DFT results

According to r2SCAN, cubic MgFeNi6C [F-43m, no. 216] has a net magnetic moment of 5.47 μB per formula unit.
According to r2SCAN, K2LaS4Br [I-42d] has a net magnetic moment of 0.00 μB per formula unit.
According to r2SCAN, tetragonal HfPt4 [P4/mmm, no. 123] has a net magnetic moment of 0.00 μB per formula unit.
At the r2SCAN+rVV10 level, CeBi2O4Se [P4/mmm] shows a net magnetic moment of 0.00 μB per formula unit.
At the r2SCAN+rVV10 level, CaSn4Te5 [Cmmm] shows a net magnetic moment of 0.00 μB per formula unit.
At the r2SCAN level, BaP3 [C2/m] shows a net magnetic moment of 0.00 μB per formula unit.
According to LDA, tetragonal YFe2B2 [I4/mmm, no. 139] has a net magnetic moment of 1.32 μB per formula unit.
According to r2SCAN+rVV10, cubic BaHg3Fe2Os2O12 [Pn-3, no. 201] (remark: the magnetic order is undecided) has a net magnetic moment of 0.00 μB per formula unit.
According to r2SCAN, Mg2GeTeBr4 [P-3m1] has a net magnetic moment of 0.00 μB per formula unit.
According to PBE, orthorhombic NaCoPd2Si2 [Imm2, no. 44] has a net magnetic moment of 0.00 μB per formula unit.
At the r2SCAN+rVV10 level, trigonal Sn2Mo3O8 [P3m1, no. 156] shows a net magnetic moment of 0.00 μB per formula unit.
According to r2SCAN, monoclinic Ca4Gd3At17 [C2/m, no. 12] (remark: the magnetic order is undecided) has a net magnetic moment of 7.00 μB per formula unit.